DFT results

We ran the bands' velocities (r2SCAN, with PBEsol's spin-orbit correction) on AlHf2Si [Amm2] and found that its plasma energy in r2SCAN, with any correction for spin-orbit coupling is 4.21 eV.